Calculated properties

Formula  Space group  Functional  Energy above hull [meV/atom]  Cohesive energy [eV/atom]  Density [g/cm³]
C12H8CuN8NiO4  C2/c  r2SCAN+rVV10  295  5.13  1.79